1. Bi1 Sb1 Se3 (space group Pmn21), isolated sheet, 2 layers: rVV10 cleavage energy 0.48 J/m2
2. Bi1 Ga1 Sn1 Te1 (space group R3m), isolated sheet, 2 layers: DFT (LDA) cleavage energy 0.30 J/m2
3. Hf3Zr2S4Se6 (space group Cm), sheet, 1 layer: rVV10 cleavage energy 0.38 J/m2
4. lanthanum iodide (space group Cmcm), isolated sheet, 3 layers: MACE-MPA-0+D3(BJ) (machine-learned potential) cleavage energy 0.26 J/m2
5. Ge4 S1 Se2 Te1 (space group Pm), isolated sheet, 3 layers: r²SCAN+rVV10 cleavage energy 0.49 J/m2
6. NbMo2S2Se4 (space group Cm), sheet, 1 layer: r²SCAN+D3(BJ) cleavage energy 0.49 J/m2
7. In1 Nb1 O3 (space group R-3), isolated sheet, 2 layers: r²SCAN+rVV10 cleavage energy 0.30 J/m2
8. Nb1 Se6 Zr2 (space group C2/m), isolated sheet, 1 layer: rVV10 cleavage energy 0.38 J/m2
9. Mg1 O3 Sn2 (space group Pmm2), isolated sheet, 2 layers: r²SCAN+D3(BJ) cleavage energy 0.48 J/m2
10. Cl2 F2 La2 Se1 (space group R-3m), isolated sheet, 1 layer: vdW-DF2 cleavage energy 0.26 J/m2
11. I6 Mg1 Pb2 (space group C2/m), isolated sheet, 2 layers: rVV10 cleavage energy 0.25 J/m2
12. Hf2 S4 Se2 Ti1 (space group C2/m), isolated sheet, 1 layer: SevenNet-0+D3(BJ) (machine-learned potential) cleavage energy 0.46 J/m2
13. Nb2WS6 (space group C2/m), sheet, 1 layer: rVV10 cleavage energy 0.47 J/m2
14. Se2 Te2 Ti1 Zr1 (space group P2/m), isolated sheet, 1 layer: DFT (LDA) cleavage energy 0.27 J/m2
15. Al2Se5 (space group C2/m), sheet, 4 layers: PET-OMAD-S+D3(BJ) (machine-learned potential) cleavage energy 0.53 J/m2
16. nickel phosphorus triselenide (space group R-3), isolated sheet, 2 layers: r²SCAN+D3(BJ) (remark: not the ground state) cleavage energy 0.33 J/m2
17. Ge1 S2 Se4 Sn2 (space group C2/m), isolated sheet, 2 layers: rVV10 cleavage energy 0.41 J/m2
18. Pt2 Se8 Sn1 Ta1 (space group Pm), isolated sheet, 1 layer: r²SCAN+D3(BJ) cleavage energy 0.38 J/m2
19. BiTeCl (space group P63mc), sheet, 1 layer: r²SCAN+D3(BJ) cleavage energy 0.26 J/m2
20. ordered In0.875Ga0.125Se (space group R3m), isolated sheet, 1 layer: HSE06+D3 cleavage energy 0.19 J/m2
21. CdI2-type vanadium(II) bromide (space group P-3m1), isolated sheet, 1 layer: DFT (LDA) (remark: not the ground state) cleavage energy 0.17 J/m2
22. Ga1 In1 S2 Se1 (space group Cmc21), isolated sheet, 3 layers: rVV10 cleavage energy 0.37 J/m2
23. Se8 Sn1 Ti2 Zr1 (space group P2/m), isolated sheet, 1 layer: rev-vdW-DF2 cleavage energy 0.35 J/m2
24. TaNbAgS4 (space group P3m1), sheet, 2 layers: rVV10 cleavage energy 0.49 J/m2
25. Ti2TeSe6 (space group C2/m), sheet, 1 layer: r²SCAN+D3(BJ) cleavage energy 0.35 J/m2
26. Hf2 Pt1 Se4 Te2 (space group Cm), isolated sheet, 1 layer: rVV10 cleavage energy 0.41 J/m2
27. Hf2 Se6 Ti1 (space group P-31m), isolated sheet, 1 layer: r²SCAN+D3(BJ) cleavage energy 0.36 J/m2